Formula	Symmetry	Functional	Result
Au3GeP7	P21/m	r²SCAN	electric field gradient Vzz at Ge -3.79 ×10²¹ V/m²; electric field gradient asymmetry η at the germanium nucleus 0.73; unsigned quadrupole coupling constant (QCC) of Ge 18.0 MHz; highest-frequency Ge NQR line 2.86 MHz
LaRhPdSnAs	P4/nmm, no. 129	r²SCAN	electric field gradient Vzz at As -7.15 ×10²¹ V/m²; electric field gradient asymmetry η at the arsenic nucleus 0.00; unsigned quadrupole coupling constant (QCC) of As 53.8 MHz; highest-frequency As NQR line 26.9 MHz
KCoTc₂O₈	P3̄, no. 147	r2SCAN+U	electric field gradient Vzz at K -1.11 ×10²¹ V/m²; electric field gradient asymmetry η at the potassium nucleus 0.00; unsigned quadrupole coupling constant (QCC) of K 1.62 MHz; highest-frequency K NQR line 0.812 MHz; electric field gradient Vzz at Co 8.65 ×10²¹ V/m²; electric field gradient asymmetry η at the cobalt nucleus 0.00
MnRhP	Pnma, no. 62	r²SCAN	electric field gradient Vzz at Mn -2.09 ×10²¹ V/m²; electric field gradient asymmetry η at the manganese nucleus 0.09; unsigned quadrupole coupling constant (QCC) of Mn 16.7 MHz; highest-frequency Mn NQR line 4.99 MHz; electric field gradient Vzz at Rh -0.50 ×10²¹ V/m²; electric field gradient asymmetry η at the rhodium nucleus 0.56
LiGeNbO5	Pnma	r²SCAN	electric field gradient Vzz at Li -0.154 ×10²¹ V/m²; electric field gradient asymmetry η at the lithium nucleus 0.44; unsigned quadrupole coupling constant (QCC) of Li 0.149 MHz; highest-frequency Li NQR line 0.077 MHz; electric field gradient Vzz at Ge 2.63 ×10²¹ V/m²; electric field gradient asymmetry η at the germanium nucleus 0.09
TiZn3	P63/mmc	r²SCAN	electric field gradient Vzz at Ti 1.91 ×10²¹ V/m²; electric field gradient asymmetry η at the titanium nucleus 0.00; unsigned quadrupole coupling constant (QCC) of Ti 11.4 MHz; highest-frequency Ti NQR line 2.44 MHz; electric field gradient Vzz at Zn 4.10 ×10²¹ V/m²; electric field gradient asymmetry η at the zinc nucleus 0.52
Y₂AuAl	P4/mmm, no. 123	r²SCAN	electric field gradient Vzz at Y -1.49 ×10²¹ V/m²; electric field gradient asymmetry η at the yttrium nucleus 0.80; electric field gradient Vzz at Al 0.45 ×10²¹ V/m²; electric field gradient asymmetry η at the aluminum nucleus 0.00; unsigned quadrupole coupling constant (QCC) of Al 1.60 MHz; highest-frequency Al NQR line 0.479 MHz
Sc2TiCo2	C2/c	r²SCAN	electric field gradient Vzz at Sc 2.56 ×10²¹ V/m²; electric field gradient asymmetry η at the scandium nucleus 0.81; unsigned quadrupole coupling constant (QCC) of Sc 13.6 MHz; highest-frequency Sc NQR line 2.71 MHz; electric field gradient Vzz at Ti -3.83 ×10²¹ V/m²; electric field gradient asymmetry η at the titanium nucleus 0.68
YIr2GaB	Cmcm	r²SCAN	electric field gradient Vzz at Y -1.54 ×10²¹ V/m²; electric field gradient asymmetry η at the yttrium nucleus 0.88; electric field gradient Vzz at Ga 6.03 ×10²¹ V/m²; electric field gradient asymmetry η at the gallium nucleus 0.42; unsigned quadrupole coupling constant (QCC) of Ga 24.9 MHz; highest-frequency Ga NQR line 12.8 MHz
Rb₃NiH₅	P4/mbm, no. 127	r²SCAN	electric field gradient Vzz at Ni 0.75 ×10²¹ V/m²; electric field gradient asymmetry η at the nickel nucleus 0.74; unsigned quadrupole coupling constant (QCC) of Ni 2.92 MHz; highest-frequency Ni NQR line 1.59 MHz
ZnFeRhO₄	Imma, no. 74	r2SCAN+U	electric field gradient Vzz at Rh -1.75 ×10²¹ V/m²; electric field gradient asymmetry η at the rhodium nucleus 0.40
BaYbCdSbP	Cmc2₁, no. 36	r2SCAN+rVV10	electric field gradient Vzz at Ba 3.37 ×10²¹ V/m²; electric field gradient asymmetry η at the barium nucleus 0.38; unsigned quadrupole coupling constant (QCC) of Ba 19.2 MHz; highest-frequency Ba NQR line 9.85 MHz; electric field gradient Vzz at Cd 6.01 ×10²¹ V/m²; electric field gradient asymmetry η at the cadmium nucleus 0.47
MgNb₄O₁₀	P1, no. 1	r²SCAN	electric field gradient Vzz at Mg 1.46 ×10²¹ V/m²; electric field gradient asymmetry η at the magnesium nucleus 0.65; unsigned quadrupole coupling constant (QCC) of Mg 7.02 MHz; highest-frequency Mg NQR line 1.97 MHz
SrAuZn₂Al	I4mm, no. 107	r²SCAN	electric field gradient Vzz at Sr 3.03 ×10²¹ V/m²; electric field gradient asymmetry η at the strontium nucleus 0.00; unsigned quadrupole coupling constant (QCC) of Sr 22.4 MHz; highest-frequency Sr NQR line 3.73 MHz; electric field gradient Vzz at Zn -1.29 ×10²¹ V/m²
Ta₆Nb₅Sb	Immm, no. 71	r²SCAN	electric field gradient Vzz at Sb 1.24 ×10²¹ V/m²; electric field gradient asymmetry η at the antimony nucleus 0.26; unsigned quadrupole coupling constant (QCC) of Sb 16.3 MHz; highest-frequency Sb NQR line 4.81 MHz
BaRhSb	P2₁/c, no. 14	r2SCAN+rVV10	electric field gradient Vzz at Sb 15.5 ×10²¹ V/m²; electric field gradient asymmetry η at the antimony nucleus 0.94; unsigned quadrupole coupling constant (QCC) of Sb 203 MHz; highest-frequency Sb NQR line 54.2 MHz
La₂AgInSe₅	Pnma, no. 62	r2SCAN+rVV10	electric field gradient Vzz at Ag 8.59 ×10²¹ V/m²; electric field gradient asymmetry η at the silver nucleus 0.64; electric field gradient Vzz at In -7.92 ×10²¹ V/m²; electric field gradient asymmetry η at the indium nucleus 0.71; unsigned quadrupole coupling constant (QCC) of In 148 MHz; highest-frequency In NQR line 23.6 MHz
Sc₂CuAl₃	Pmm2, no. 25	r²SCAN	electric field gradient Vzz at Cu 4.39 ×10²¹ V/m²; electric field gradient asymmetry η at the copper nucleus 0.25; unsigned quadrupole coupling constant (QCC) of Cu 23.4 MHz; highest-frequency Cu NQR line 11.8 MHz
Ca₂Rh₂In	C2/c, no. 15	r²SCAN	electric field gradient Vzz at Ca 2.68 ×10²¹ V/m²; electric field gradient asymmetry η at the calcium nucleus 0.72; unsigned quadrupole coupling constant (QCC) of Ca 2.64 MHz; highest-frequency Ca NQR line 0.535 MHz; electric field gradient Vzz at Rh -4.92 ×10²¹ V/m²; electric field gradient asymmetry η at the rhodium nucleus 0.27
C₁₂H₃₆AlCl₃O₆S₆	R3̄, no. 148	r2SCAN+rVV10	electric field gradient Vzz at Al 0.048 ×10²¹ V/m²; electric field gradient asymmetry η at the aluminum nucleus 0.00; unsigned quadrupole coupling constant (QCC) of Al 0.172 MHz; highest-frequency Al NQR line 0.052 MHz; electric field gradient Vzz at O 17.3 ×10²¹ V/m²; electric field gradient asymmetry η at the oxygen nucleus 0.11
BaVMoO6	C2	r2SCAN+U	electric field gradient Vzz at Ba -5.30 ×10²¹ V/m²; electric field gradient asymmetry η at the barium nucleus 0.69; unsigned quadrupole coupling constant (QCC) of Ba 30.2 MHz; highest-frequency Ba NQR line 16.3 MHz; electric field gradient Vzz at V 4.27 ×10²¹ V/m²; electric field gradient asymmetry η at the vanadium nucleus 0.67
CaY₂In	P4/mmm, no. 123	r²SCAN	electric field gradient Vzz at Ca 0.59 ×10²¹ V/m²; electric field gradient asymmetry η at the calcium nucleus 0.00; unsigned quadrupole coupling constant (QCC) of Ca 0.581 MHz; highest-frequency Ca NQR line 0.124 MHz; electric field gradient Vzz at Y -3.43 ×10²¹ V/m²; electric field gradient asymmetry η at the yttrium nucleus 0.24
ScHfPTe	R3m, no. 160	r²SCAN	electric field gradient Vzz at Sc 0.67 ×10²¹ V/m²; electric field gradient asymmetry η at the scandium nucleus 0.00; unsigned quadrupole coupling constant (QCC) of Sc 3.57 MHz; highest-frequency Sc NQR line 0.765 MHz; electric field gradient Vzz at Hf 0.82 ×10²¹ V/m²; electric field gradient asymmetry η at the hafnium nucleus 0.00
Tl3Sc3USe8	R-3m	r2SCAN+rVV10	electric field gradient Vzz at Tl -7.24 ×10²¹ V/m²; electric field gradient asymmetry η at the thallium nucleus 0.03; electric field gradient Vzz at Sc -0.34 ×10²¹ V/m²; electric field gradient asymmetry η at the scandium nucleus 0.75; unsigned quadrupole coupling constant (QCC) of Sc 1.80 MHz; highest-frequency Sc NQR line 0.362 MHz
AgNi₂RuO₆	R3, no. 146	r2SCAN+U	electric field gradient Vzz at Ag 0.72 ×10²¹ V/m²; electric field gradient asymmetry η at the silver nucleus 0.00; electric field gradient Vzz at Ru 2.55 ×10²¹ V/m²; electric field gradient asymmetry η at the ruthenium nucleus 0.00; unsigned quadrupole coupling constant (QCC) of Ru 28.4 MHz; highest-frequency Ru NQR line 8.51 MHz
LaScS2	R-3m	r²SCAN	electric field gradient Vzz at La -6.22 ×10²¹ V/m²; electric field gradient asymmetry η at the lanthanum nucleus 0.00; unsigned quadrupole coupling constant (QCC) of La 31.0 MHz; highest-frequency La NQR line 6.63 MHz; electric field gradient Vzz at Sc 0.00 ×10²¹ V/m²; electric field gradient Vzz at S -0.25 ×10²¹ V/m²
FeRh₆Ir	P4/mmm, no. 123	r²SCAN	electric field gradient Vzz at Fe -0.89 ×10²¹ V/m²; electric field gradient asymmetry η at the iron nucleus 0.00
ScPuBr₅	P2₁/m, no. 11	r2SCAN+rVV10	electric field gradient Vzz at Sc 1.80 ×10²¹ V/m²; electric field gradient asymmetry η at the scandium nucleus 0.87; unsigned quadrupole coupling constant (QCC) of Sc 9.56 MHz; highest-frequency Sc NQR line 1.88 MHz
Cu₂Au₆Zn	C2/m, no. 12	r²SCAN	electric field gradient Vzz at Cu -0.63 ×10²¹ V/m²; electric field gradient asymmetry η at the copper nucleus 0.13; unsigned quadrupole coupling constant (QCC) of Cu 3.33 MHz; highest-frequency Cu NQR line 1.67 MHz; electric field gradient Vzz at Zn -2.63 ×10²¹ V/m²; electric field gradient asymmetry η at the zinc nucleus 0.88
Sr₃Ac₂UP₆	C2/m, no. 12	r2SCAN+rVV10	electric field gradient Vzz at Ac 11.4 ×10²¹ V/m²; electric field gradient asymmetry η at the actinium nucleus 0.05
Sc₆Ge₂As₃Te	C2/m, no. 12	r²SCAN	electric field gradient Vzz at Ge 6.48 ×10²¹ V/m²; electric field gradient asymmetry η at the germanium nucleus 0.57; unsigned quadrupole coupling constant (QCC) of Ge 30.7 MHz; highest-frequency Ge NQR line 4.98 MHz; electric field gradient Vzz at Te 2.60 ×10²¹ V/m²; electric field gradient asymmetry η at the tellurium nucleus 0.03
CaNi5	P6/mmm	r²SCAN	electric field gradient Vzz at Ca 2.42 ×10²¹ V/m²; electric field gradient asymmetry η at the calcium nucleus 0.00; unsigned quadrupole coupling constant (QCC) of Ca 2.39 MHz; highest-frequency Ca NQR line 0.511 MHz